First-principles data

Sn4Ge4SeS7 (P21) / rev-vdW-DF2 / formation energy per atom: -0.4 eV atom⁻¹
vanadium cobalt phosphide VCoP (Pnma, orthorhombic) / r2SCAN / theoretical density: 6.85 g cm⁻³ / energy above the convex hull of competing phases: -151 meV per atom / cohesive energy: 5.10 eV atom⁻¹ / total DOS at the Fermi energy: 0.07 per eV per atom
Mg-Rh-Ag compound Mg₂RhAg (P4/mmm, tetragonal) / r2SCAN / reflectance at a wavelength of 450 nm: 47 % / reflectance at a wavelength of 550 nm: 58 % / reflectance at a wavelength of 633 nm: 65 % / reflectance at a wavelength of 650 nm: 66 %
Cs3Rb3Bi2 (P3m1) / r2SCAN+rVV10 / ab-plane effective electron mass: 0.17 m0 / effective mass of electrons along the crystallographic c axis: 0.13 m0
Sc-Ru-Ag compound Sc₃RuAg₂ (P4/mmm, tetragonal) / r2SCAN / mean atoms-in-molecules (AIM) charge on Sc: 1.52 e / mean atoms-in-molecules (AIM) charge on Ru: -1.85 e / mean atoms-in-molecules (AIM) charge on Ag: -1.35 e
V2Cr4Ga3C3 (C2/c) / r2SCAN / Ga 4p PDOS per atom integrated over occupied states: 2.2 / DOS-weighted average of E − E_F over occupied Ga 4p states: -3.71 eV / C 2p PDOS per atom integrated over occupied states: 3.2 / DOS-weighted average of E − E_F over occupied C 2p states: -4.82 eV
SnRb₂I₂Br₄ (I4/mmm, tetragonal) / r2SCAN+rVV10 / average volume per atom: 36 Å³/atom
C₈H₂Cl₄O₄ (C2/m, monoclinic), at a pressure of 1.5 GPa / G0W0+BSE / binding energy E_b of the lowest-energy direct exciton: 1.842 eV / energy of the lowest optically active exciton: 4.178 eV / BSE refractive index at 589 nm: 1.853
Mn-Co compound Mn₃Co (I4/mmm, tetragonal) / r2SCAN / ħω_p (intraband, unscreened): 2.98 eV / lowest bare plasma energy over all polarisations: 2.08 eV / solar absorptance α_s (opaque): 44 % / visible transmittance T_vis at a film thickness of 10 nm: 17 % / average interband ε₂ between 800 and 2500 nm: 29
Mg6AgAl (I4/mmm) / r2SCAN / elastic constant C11: 73.7 GPa / elastic constant C12: 21.7 GPa / elastic constant C13: 44.8 GPa / elastic constant C33: 55.9 GPa / elastic constant C44: 31.6 GPa / elastic constant C66: 26.2 GPa
NH₄Ni(HCO₂)Cl₂ (C2/c, monoclinic) / r2SCAN+U+rVV10 / convex hull distance ΔE_hull: 50 meV per atom / theoretical density: 2.36 g cm⁻³
CsRbN₂O₆ (C2/c, monoclinic) / r2SCAN / m*_h (3° off [101]): 9.5 m0 / m_h* along b: 11 m0 / m*_h (9° off [101̄]): 40 m0
titanium arsenide Ti₃As (P4₂/n, tetragonal) / r2SCAN / EFG tensor eigenvalue V_zz for As: 2.24 ×10²¹ V/m² / EFG asymmetry parameter η at the As site: 0.73 / abs(C_Q) for As: 16.8 MHz / As NQR frequency ν_NQR (highest line): 9.15 MHz
iron silver selenide Fe₅AgSe₂ (P4mm, tetragonal) / r2SCAN+rVV10 (remark: the magnetic order is undecided) / largest atomic magnetic moment: 3.47 μB / magnetization: 0.66 T / Fermi-level spin polarization magnitude: 23 % / energy change from FM to the most stable non-FM ordering: -2 meV per magnetic atom
Zr₂Te₄O₁₁Br₂ (P1̄, triclinic) / r2SCAN+rVV10 / first-neighbor distance r(Te–O): 1.83 angstrom / first-neighbor distance r(Zr–O): 2.01 angstrom / first-neighbor distance r(Te–Br): 3.00 angstrom
La₂SeF₂Cl₂ (R3̄m, rhombohedral), +2.4% [11̄00] uniaxial strain, lateral dimensions fixed / HSE06+D3(BJ) / lowest zone-centre optic mode frequency (negative when imaginary): 56.03 1/cm
barium gold arsenide Ba₂AuAs (R3̄m, rhombohedral) / PBEsol / bulk modulus: 28 GPa
La4Sb2AsTe (P2/m) / r2SCAN+rVV10 / elastic constant C46: 21.1 GPa
Mg3ZnTi2O8 (R-3m) / r2SCAN+D3(BJ) / hole effective mass m_h* harmonically averaged over directions: 1.524 m0
manganese iron boride Mn₂FeB₂ (Cmmm, orthorhombic) / r2SCAN+SOC / MCA constant: 0.91 MJ/m³ / E_MCA: 0.085 meV per magnetic atom / anisotropy field B_a: 1.3 T / magnetic hardness parameter κ: 0.62 / BH_max limit: 592 kJ/m³ / spin magnetization μ₀M: 1.72 T
Pt-Co-Pd compound Pt₂Co₄Pd (R3m, rhombohedral) / PBEsol+DMFT / maximum long-time d-shell magnetic moment in the paramagnetic phase: 1.534 μB / max. instantaneous d moment: 1.867 μB / m*/m_band: 3.121
BaAlGeH (P3m1) / PBEsol (remark: doubtful) / orientationally averaged electronic relative permittivity ε_r,∞: 15.37 / n_∞ (orientational average): 3.921
half-Heusler SnRhTa / r2SCAN+SOC (remark: The undoped crystal's own electrons and holes change the coefficient by 10 μV/K or more up to 10¹⁸ per cm³ at 900 K, and the second set's often at heavier doping and lower temperature too. Those values hang on the gap, and on giving electrons and holes the same relaxation time. HSE06 gives these bands a gap of 1.45 eV) / 600 K conductivity-to-relaxation-time ratio (undoped): 0.00024 ×10¹⁸ per Ω m s / 900 K conductivity-to-relaxation-time ratio (undoped): 0.018 ×10¹⁸ per Ω m s
SbO₂F (Cc, monoclinic), O_F / r2SCAN with HSE06 band edges (remark: further charges may be stable) / transition level ε(0/-1) measured from the VBM: 1.53 eV / transition level ε(0/-1) measured down from the CBM: 1.70 eV
Mg2CoAl3 (P63/mmc) / PET-OMat-S (machine-learned potential) / average volume per atom: 16 Å³/atom
Ag₃LiNaKP₂ (R3m, rhombohedral) / MS2 / hole effective mass m_h* harmonically averaged over directions: 0.232 m0
In6GaAs7 (Cm), Pb substituting for In (site 6 of 6), 1 in 18 / LDA (remark: doubtful: it includes the strain energy of another functional's geometry) / energy of substitution: 1.1 eV
rubidium potassium cadmium arsenide RbKCd₂As₂ (P3̄m1, trigonal), (112̄0) slab, slab thickness = 9.0 Å / r2SCAN / surface EA: 2.8 eV
HfNa₂SeO₆ (R3̄, rhombohedral), lattice parameters set to Na₂HfTeO₆ values / SCAN / calculated E_g: 1.8 eV
In₂MoO₁₀Te₂ (P2₁/c, monoclinic), V_O, crystallographic site 4e, x/a = 0.39, y/b = 0.58, z/c = 1.0 / r2SCAN+rVV10 with HSE06 band edges (remark: further charges may be stable) / transition level ε(+2/+1) measured from the VBM: 1.95 eV / transition level ε(+2/+1) measured down from the CBM: 1.97 eV
W-Ti-Cu-Al compound W₂Ti₂CuAl₃ (P4mm, tetragonal) / HSE06 / formation energy per atom: 0.0 eV atom⁻¹
lanthanum copper antimonide La₃Cu₃Sb₄ (I4̄3d, cubic) / r2SCAN+SOC (remark: The undoped crystal's own electrons and holes change the coefficient by 10 μV/K or more up to 10¹⁹ per cm³ at 600 K and up to 10²⁰ at 900 K, and the second set's often at heavier doping and lower temperature too. Those values, of which some even have their sign reversed, hang on the gap, and on giving electrons and holes the same relaxation time. r2SCAN usually makes a gap too narrow. HSE06 gives these bands a gap of 0.40 eV) / 300 K conductivity-to-relaxation-time ratio (undoped): 0.0064 ×10¹⁸ per Ω m s / 600 K conductivity-to-relaxation-time ratio (undoped): 0.33 ×10¹⁸ per Ω m s / 900 K conductivity-to-relaxation-time ratio (undoped): 1.5 ×10¹⁸ per Ω m s